Simulation summary

Task: estimate the r2SCAN+rVV10 result for monoclinic Al2InZnAsSe4 in No. 5.
Answer: net magnetization 0.00 μB per atom

Task: estimate the HSE06 result for Hf2ZrTa2FeOs6Ir3Al5 in P1.
Answer: calculated band gap 1.12 eV

Task: estimate the r2SCAN+rVV10 result for trigonal CdAg2Cs3Br9 in No. 164.
Answer: ε′(633 nm) 0.53 and Im(ε) at 633 nm 1.4

Q: What does r²SCAN give for tetragonal ordered Mg0.5Zn0.5Ag3 in No. 123?
A: The average Mg Bader charge is 1.57 e, the average Ag Bader charge is -0.31 e and the average Zn Bader charge is 0.31 e.

Task: estimate the r2SCAN+rVV10 result for LiF(100) (Fm-3m)/CdS(10-10) (P63mc).
Answer: work of separation per unit area 0.255 J/m², minimum interfacial distance 2.43 Å and interfacial dipole energy -1.09 eV

Task: estimate the r²SCAN result for orthorhombic Pt2EuCeGe4 in No. 38.
Answer: Ce 5d orbital occupancy per atom 2.1, occupied Ce 5d band centre relative to E_F -2.66 eV, Ce 4f orbital occupancy per atom 1.2, occupied Ce 4f band centre relative to E_F -0.37 eV, Eu 5d orbital occupancy per atom 1.8 and occupied Eu 5d band centre relative to E_F -3.33 eV

Q: What does r2SCAN+rVV10 give for monoclinic C10H11Cl5N2Re in No. 11?
A: The N–H nearest-neighbor distance is 1.02 Å, the H–C nearest-neighbor distance is 1.08 Å, the N–C nearest-neighbor distance is 1.34 Å, the N–Re nearest-neighbor distance is 2.14 Å and the Re–Cl nearest-neighbor distance is 2.35 Å.

Q: What does r²SCAN give for tetragonal Cd2OS in No. 122?
A: The net magnetization is 0.00 μB per atom.

Task: estimate the r²SCAN result for tetragonal AlFe2LiSi2 in No. 99.
Answer: net magnetization 0.71 μB per atom

Q: What does r²SCAN give for trigonal AgYSe2 in No. 156?
A: The heat of formation is -1.42 eV/atom.

Task: estimate the HSE06 result for AgGaTeSe in I212121.
Answer: calculated E_g (direct) 1.28 eV

Q: What does PET-OMAD-S (machine-learned potential) give for rhombohedral Ru4Ag3 in No. 166 (remark: without LO-TO splitting)?
A: The highest Γ-point phonon frequency is 281 cm-1.